{"compound": "Nb6WMn", "space_group": "I4/mmm", "method": "r²SCAN", "volume of the unit cell (Z = 2) [Å³]": 273.6}